Computed values

Crystal & Space group & Functional & Remark & Result \\
\hline
FeNiP & P-62m & SevenNet-l3i5 (machine-learned potential) & - & unit cell volume 98.35 Å³; number of formula units Z 3 \\
Pb2Si3 & C2/m & r²SCAN & - & unit cell volume (Z = 4) 540.9 Å³ \\
Si4C3Ge & I-42m & PET-OMAD-S (machine-learned potential) & - & unit cell volume 200.0 Å³; number of atoms in the cell 16; volume per atom 12.50 Å³ \\
Ta4IrRhNi16 & P-1 & MACE-MPA-0 (machine-learned potential) & - & unit cell volume 272.8 Å³; number of formula units Z 1 \\
PdNb2S4Te2 & C2/m & rVV10 & - & unit cell volume (18 atoms) 404.7 Å³ \\
LiMn6Ga2Ge4 & P6/mmm & PBE & - & unit cell volume (13 atoms) 188.1 Å³; volume per atom 14.47 Å³ \\
HfZr2CrN4 & P4mm & PBE & not the ground state & unit cell volume (8 atoms) 91.49 Å³; volume per atom 11.44 Å³ \\
AlSi2P5 & Cmc21 & r²SCAN & - & unit cell volume (Z = 4) 536.0 Å³ \\
LiTi5Sb3 & P63/mcm & r²SCAN & - & unit cell volume 322.2 Å³; number of atoms in the cell 18 \\
VNi & Pm-3m & LDA & doubtful & unit cell volume (Z = 1) 23.01 Å³ \\
Ir2Co4Ni & Imm2 & r²SCAN & - & unit cell volume 169.3 Å³; number of atoms in the cell 14 \\
Cs2AgAuI3Cl3 & Fmm2 & PBE & - & unit cell volume (Z = 4) 1583 Å³ \\
WTaSi4 & Pmma & PBE & - & unit cell volume 174.2 Å³; number of atoms in the cell 12; volume per atom 14.51 Å³ \\
schiavinatoite (NbBO4) & - & r²SCAN & - & unit cell volume 213.1 Å³; number of formula units Z 4 \\
Mg3Ru2ZnSn3 & P-62m & r²SCAN & - & unit cell volume 160.5 Å³; number of atoms in the cell 9 \\
Hf2WS5Te & P3m1 & r²SCAN+rVV10 & - & unit cell volume 197.2 Å³; number of atoms in the cell 9 \\
Tb3As2S & Immm & r²SCAN+rVV10 & - & unit cell volume 280.7 Å³; number of formula units Z 2 \\
ordered Mg0.5Zn0.5O & I41/amd & SevenNet-0 (machine-learned potential) & - & unit cell volume 158.4 Å³; number of atoms in the cell 16 \\
GdWB4 & P6/mmm & r²SCAN & - & unit cell volume 60.90 Å³; number of atoms in the cell 6; volume per atom 10.15 Å³ \\
Ba3V4O13 & C2/c & revPBE+D3 & - & unit cell volume (80 atoms) 1363 Å³ \\
Mg16ZrSn8Ge7P32 & I-4 & r²SCANh & - & unit cell volume (Z = 2) 3021 Å³; volume per atom 23.60 Å³ \\
Ni3ZnN & Pm-3m & r²SCAN & - & unit cell volume (Z = 1) 51.65 Å³; volume per atom 10.33 Å³ \\
Sr2Cu & I4/mmm & HSE06 & - & unit cell volume (Z = 2) 220.6 Å³; volume per atom 36.77 Å³ \\
Ti2Ru3IrAl2 & P4/mmm & OFR2 & - & unit cell volume 110.1 Å³; number of atoms in the cell 8 \\